First-principles data

HSE predicts that Bi2Sr2O7 (C2/m) has a strong-absorption edge at α = 10 × 10⁴ cm⁻¹ of 3.148 eV, an optical reflectance for 589 nm light of 11.54 %, a refractive index at a wavelength of 589 nm of 2.029, an extinction coefficient k at 589 nm of 0.000, a refractive index at a wavelength of 193 nm of 1.877 and an extinction coefficient k at 193 nm of 0.544. r²SCAN+rVV10 predicts that amorphous Ta60Nb23La17 oxide (remark: a learned potential made the glass; this method failed its lab check; its conductivities tend to be low) has a κAF(100 K) of 0.350 W/m-K, a κAF(150 K) of 0.466 W/m-K, a κAF(200 K) of 0.548 W/m-K, a κAF(250 K) of 0.608 W/m-K, a κAF(400 K) of 0.711 W/m-K and a κAF(500 K) of 0.746 W/m-K. r²SCAN+rVV10 gives TaP (001) grown on monoclinic HfZrO4 (001) [ferroelectric hafnia (100)] a shortest distance across the interface of 1.98 Å. HSE gives Y3As2 (R-3m) a minimum optical phonon frequency ω_min at the Γ point (imaginary modes negative) of 76.19 cm^-1. r²SCAN gives AlGa3Hf3 (Cmcm) an average interband dielectric loss factor ε″ over the 800–2500 nm band of 25. r²SCAN gives Os2Y2Ge2B (C2/m) a mean Bader basin volume V_Bader of Y of 15.3 Å^3, a mean Bader basin volume V_Bader of Os of 23.0 Å^3, a mean Bader basin volume V_Bader of Ge of 19.1 Å^3 and a mean Bader basin volume V_Bader of B of 11.1 Å^3. r²SCAN gives Ta3InO9 (Pnma) a hole effective mass along a of 2.1 m0, a mh* (∥ c) of 2.1 m0 and a b-axis hole effective mass of 2.5 m0. r²SCAN gives SnIr2LaSb (P4/nmm) a number of 5s electrons per tin atom in filled states of 1.3, a mean energy of the filled tin 5s states measured from the Fermi level of -8.24 eV, a number of 5p electrons per tin atom in filled states of 2.7, a mean energy of the filled tin 5p states measured from the Fermi level of -3.53 eV, a number of 5s electrons per antimony atom in filled states of 1.5 and a mean energy of the filled antimony 5s states measured from the Fermi level of -10.52 eV. r²SCAN gives the (116) surface of TiIrPt6BeSi (I4mm) a surface energy per unit area of 2.05 J m-2. r²SCAN predicts that YScPt4Si2 (Amm2) has an average interband dielectric loss factor ε″ over the 800–2500 nm band of 15. r²SCAN predicts that Al4CuPd2 (P4/mmm) has a mean atomic volume of 15.1 Å³/atom. r²SCAN+rVV10 predicts that Ca3Na2Cl8 (C2/m) has a shear modulus μ of 5.7 GPa, an elastic modulus of 15.3 GPa, a Poisson's ratio ν of 0.35, a mass density of 2.10 g cm⁻³, a hydrostatic bulk modulus of 12.0 GPa and a universal elastic anisotropy index of 5.4.